- magnesium indium hafnium oxide MgIn₂HfO₆ (space group R3̄, #148), under uniaxial strain of -0.5% in the [11̄00] direction: PET-MAD-S 1.6 (machine-learned potential) atomic volume 12.4 Å³/atom
- La8IrPt2C (space group P2/m): r2SCAN atomic volume 32.5 Å³/atom
- K₂LiAgThO₄ (space group Cm, #8): r2SCAN atomic volume 16.7 Å³/atom
- scandium zirconium titanium nitride ScZr₂Ti₃N₆ (space group C2/m, #12): r2SCAN imaginary part of the interband dielectric function at 0.5 eV 84, imaginary part of the interband dielectric function at 0.75 eV 23, imaginary part of the interband dielectric function at 1 eV 9.4, imaginary part of the interband dielectric function at 1.25 eV 5.3, imaginary part of the interband dielectric function at 1.5 eV 3.7, imaginary part of the interband dielectric function at 2 eV 2.3
- FrNa₂BS₃ (space group Pmmn, #59): r²SCAN+rVV10 electron density-of-states effective mass 2.8 m_0, N_C (300 K) 1.2e+20 cm⁻³, energy separation between the two lowest conduction bands 0.19 eV, effective mass of a hole (m*_h) 1.4 m_0, density of states effective mass of holes 2.1 m_0, N_v at room temperature 7.6e+19 cm⁻³
- C₂₄H₁₅F₆O₈AsS₈ (space group P1̄, #2): rVV10 (remark: doubtful: the gap is so narrow that the bands may be crossed or inverted) calculated band-gap energy 0.09 eV
- Pd₄Cu₃Ga₂ intermetallic (space group P3̄m1, #164): r2SCAN distance between the nearest copper and gallium atoms 2.49 Å, distance between the nearest palladium and gallium atoms 2.56 Å, distance between the nearest palladium and copper atoms 2.57 Å
- Cd₃GeN (space group Pm3̄m, #221), lattice fixed to that of Mg₃GeN: MS2 N(E) within ~0.2 eV of E_F 0.385 states/eV per atom
- scandium tungstate (space group P2/c, #13): r2SCAN effective hole mass parallel to b 3.9 m_0, effective mass of holes at an angle of 26° to [101] 6.4 m_0, m*_h (∥ [101̄]) 16 m_0
- Rb₂Zr₃OF₁₂ (space group R3̄m, #166): r2SCAN band center of the strongest IR absorption 470 cm^-1, integrated molar absorption coefficient of the strongest IR band 1392 km/mol, infrared intensity sum 6817 km/mol, ω_LO,max 679 cm^-1
- CsFe(SeO3)(SeO4) (space group R32): r²SCAN+U m* of holes parallel to the (001) plane 28 m_0
- I4/mmm Gd2BiO2(101) on P63/mmc BN(0001): r²SCAN+rVV10 smallest cross-interface atomic separation 3.38 Å, interface dipole Δ 0.422 eV